Within r2SCAN+rVV10, hexagonal Ca<sub>5</sub>P<sub>3</sub> (#193) is found to have a modulus of the electron spin polarization P(E<sub>F</sub>) of 5 %.